First-principles data

La2Ni2GeSi [P-6m2]
functional: GGA-PBEsol
unit-cell volume: 121.3 Å³
number of atoms in the cell: 6

LaTe2O5Cl [P-1]
functional: r²SCAN+rVV10
unit-cell volume (36 atoms): 636.8 Å³

ilmenite-type zinc metatitanate
functional: r²SCAN+U+rVV10
unit-cell volume (hexagonal axes, 30 atoms): 307.5 Å³

Na4LiCe3O8 [R-3m]
functional: r²SCAN+U
unit-cell volume (hexagonal axes): 684.5 Å³
number of atoms in the cell: 48